When hexagonal Ni6BP2 (space group P-62m) is calculated with r²SCAN, the reflectivity (450 nm) is 56 %, the reflectivity (550 nm) is 55 %, the reflectivity (633 nm) is 53 % and the reflectivity (650 nm) is 53 %.

When MgIn6Ga (space group P4/mmm) is calculated with r²SCAN, the reflectivity (450 nm) is 91 %, the reflectivity (550 nm) is 90 %, the reflectivity (633 nm) is 90 % and the reflectivity (650 nm) is 90 %.

When tetragonal Ca2Pt3CuSb4 (space group P-4m2) is calculated with r²SCAN, the reflectivity (450 nm) is 41 %, the reflectivity (550 nm) is 34 %, the reflectivity (633 nm) is 45 % and the reflectivity (650 nm) is 49 %.

When orthorhombic Pt4Au (space group Immm) is calculated with r²SCAN, the reflectivity (450 nm) is 68 %, the reflectivity (550 nm) is 74 %, the reflectivity (633 nm) is 77 % and the reflectivity (650 nm) is 77 %.

When monoclinic Au4GeBi5 (space group C2/m) is calculated with r2SCAN+rVV10, the reflectivity (450 nm) is 66 %, the reflectivity (550 nm) is 71 %, the reflectivity (633 nm) is 74 % and the reflectivity (650 nm) is 74 %.

When orthorhombic Ca2Ag4In3 (space group Cmce) is calculated with r²SCAN, the reflectivity (450 nm) is 65 %, the reflectivity (550 nm) is 72 %, the reflectivity (633 nm) is 74 % and the reflectivity (650 nm) is 74 %.

When Ag8Si (space group I4/mmm) is calculated with r²SCAN, the reflectivity (450 nm) is 68 %, the reflectivity (550 nm) is 79 %, the reflectivity (633 nm) is 82 % and the reflectivity (650 nm) is 83 %.

We ran r²SCAN on tetragonal NbVSi2As2 (space group P4mm) and found that its reflectivity (450 nm) is 54 %, its reflectivity (550 nm) is 51 %, its reflectivity (633 nm) is 49 % and its reflectivity (650 nm) is 49 %.